crystal, space group, method, result
Cd5SeTe4, R3m, r2SCAN+D3(BJ)-ATM, "conventional cell volume (hexagonal axes, 30 atoms) 1003 Å³"
rhombohedral PtIrTe3, R-3m, r2SCAN+rVV10, conventional cell volume (hexagonal axes) 712.2 Å³; number of formula units Z 6; volume per atom 23.74 Å³
orthorhombic CaAgCuSi2, F222, DFT-PBEsol, unit cell volume 343.7 Å³; number of atoms in the cell 20; volume per atom 17.19 Å³
cubic Ta7Fe, Im-3m, HSE12s, unit cell volume (16 atoms) 274.9 Å³
orthorhombic Ga2AlAs3, Imm2, GFN1-xTB (tight binding), cell volume 278.4 Å³; number of formula units Z 2; volume per atom 23.20 Å³
trigonal GaAlP2, P3m1, DFT-PBE, unit-cell volume 83.46 Å³; number of formula units Z 1; volume per atom 20.86 Å³
Sr2Co3O5, Immm, MACE-MPA-0 (machine-learned potential), conventional cell volume 264.9 Å³; number of formula units Z 2; volume per atom 13.24 Å³
orthorhombic ordered Si0.75Ge0.25C, Amm2, DFT (LDA), volume of the conventional unit cell (16 atoms) 176.6 Å³
tetragonal NbPt3Si, I4/mmm, DFT-r2SCAN, unit cell volume 314.0 Å³; number of formula units Z 4
W8Mo2N11, Cmmm, DFT-r2SCAN, volume of the unit cell 483.0 Å³; number of atoms in the cell 42; volume per atom 11.50 Å³
tetragonal Co5Ga4, I4/mmm, DFT-r2SCAN, volume of the conventional unit cell (18 atoms) 210.1 Å³; volume per atom 11.67 Å³
orthorhombic CuHg2AlTe4, Pmn21, DFT-r2SCAN, unit cell volume (Z = 2) 499.0 Å³; volume per atom 31.19 Å³